Formula; Space group; Theory; Remark; Result
tungsten iron boride W₂FeB₂; P4/mbm; DFT-PBEsol; doubtful; "magnetocrystalline anisotropy energy (positive for an easy axis) 0.096 meV atom⁻¹; magnetocrystalline anisotropy constant K (K > 0 for an easy axis) 1.499 MJ/m³"
WMnP; Pnma; DFT (r2SCAN); -; incompressibility 222 GPa